r²SCAN+rVV10 run on rhombohedral K₂NaAsCl₆ (R-3) finished: effective mass of electrons in the (001) plane = 1.0 m_e, c-axis electron effective mass = 0.72 m_e
r2SCAN run on tetragonal Ag₉ZnAl₂ (P4/mmm) finished: CIELAB lightness L* = 91, colour parameter a* = -6, CIELAB b* (+ yellow, − blue) = 11, C* = 12
r2SCAN run on MgMnSc4S8 (F-43m) (remark: the magnetic order is undecided) finished: highest magnetic moment on any atom = 4.24 μB, saturation magnetisation μ_0M_s = 0.19 T, E(lowest non-FM order) − E(FM) = -6 meV per magnetic atom
r²SCAN+rVV10 run on Pb0.933Rh0.067Se (Fm-3m), random alloy finished: average lead–selenium nearest-neighbour (NN) separation = 3.07 Å, average rhodium–selenium nearest-neighbour (NN) separation = 2.71 Å
r2SCAN run on monoclinic BaMn₃S₄ (P2₁/m) finished: V/N = 21.3 A^3/atom
r²SCAN+rVV10 run on trigonal InSiSe₃ (P-31m), for T = 600 K finished: median heat-carrier speed in the least thermally conductive direction = 1.5 km s⁻¹, median lifetime of heat-carrying phonons along the direction of lowest thermal conductivity = 31 ps
r2SCAN run on tetragonal CaMg₆In₂ (P4/mmm) finished: V/N = 24.9 A^3/atom
HSE06 run on tetragonal CSi₂ (I4₁/amd) finished: theoretical electronic band gap = 0.00 eV